formula  space group  system  method  remark  result
CaPbSO6  P312, trigonal  -  HISS+SOC  -  minimum optical phonon frequency ω_min at the Γ point (imaginary modes negative) 83.10 cm^-1
Cu2MgSiSe4  Pmn21, orthorhombic  antisite Cu on the Mg sublattice, at the chemical potential limit most favorable to the defect  r2SCAN with HSE06 band edges  -  defect formation energy of the 0 charge state for EF at the valence band edge 0.72 eV; defect formation energy of the -1 charge state for EF at the valence band edge 0.84 eV
Li5AgIn4Al2Te12  I-4  gap: HSE06, wavelength: 248, period: 100, width: 27, height: 150  Meep, on r2SCAN with the gap of HSE06  -  ER of the wire-grid polarizer (WGP) at 248 nm 49.6 dB; pass-axis transmittance of the wire grid at 248 nm 50 %
InGaAl3P5  Imm2, orthorhombic  -  PBEsol  doubtful  electron effective mass m* 0.34 m_0
Ba2TcO4  I4/mmm, tetragonal  -  r2SCAN  -  principal component of the electric field gradient at the barium site -1.36 ×10²¹ V/m²; electric field gradient asymmetry η at the barium nucleus 0.03; unsigned quadrupole coupling constant (QCC) of Ba 7.76 MHz; highest NQR transition frequency for Ba 3.88 MHz; principal component of the electric field gradient at the technetium site -5.08 ×10²¹ V/m²; electric field gradient asymmetry η at the technetium nucleus 0.00
cubic BaSnO3  -  -  r2SCAN  -  ωLO,max 710 cm^-1
LiH2PO4  Pna21  -  r2SCAN shifted to the HSE06 gap  -  index of refraction for a-polarized light (589 nm) 1.49; b-axis refractive index at 589 nm 1.53; refractive index nc at 589 nm 1.51
AgMn5I12  C2/m, monoclinic  -  r2SCAN+U+rVV10  -  Fermi-level DOS including spin-orbit effects 0.35 per eV per atom